Calculated properties

- In6P5As in C222: DFT (PBE) unit cell volume (Z = 2) 646.7 Å³, volume per atom 26.95 Å³